PdIr₂Li₃ (P6̄m2, #187); PBEsol; resistivity at 300 K of a square wire 8 nm wide, with spin-orbit coupling: 12.2 μΩ cm